Calculated properties

formula	symmetry	functional	density of states within about 0.2 eV of the Fermi level [states/eV per atom]
hexagonal Pd₂Ge	P6̄2m	GGA-PBEsol	0.226